Computed values

AlB2N2P in P3m1 by MACE-MPA-0 (machine-learned potential) → elastic stiffness constant C44 89.94 GPa, ν_VRH 0.340, polycrystalline P-wave velocity 9.953 km s⁻¹, polycrystalline shear wave velocity 4.902 km s⁻¹, Debye temperature from elastic constants 769.9 K
Hg4SeTe3 in P-4m2 by PBEsol → elastic stiffness constant C44 20.03 GPa, ν_VRH 0.358, polycrystalline P-wave velocity 2.809 km s⁻¹, polycrystalline shear wave velocity 1.322 km s⁻¹, Debye temperature from elastic constants 137.8 K
NiCuAl in P3m1 by PET-OMat-S (machine-learned potential) → elastic stiffness constant C44 54.88 GPa, ν_VRH 0.328, polycrystalline P-wave velocity 5.530 km s⁻¹, polycrystalline shear wave velocity 2.799 km s⁻¹, Debye temperature from elastic constants 403.2 K
ThCr2Si2-type Co2ScSi2 by PET-OMAD-S (machine-learned potential) → elastic stiffness constant C44 98.56 GPa, ν_VRH 0.256, polycrystalline P-wave velocity 7.242 km s⁻¹, polycrystalline shear wave velocity 4.147 km s⁻¹, Debye temperature from elastic constants 579.9 K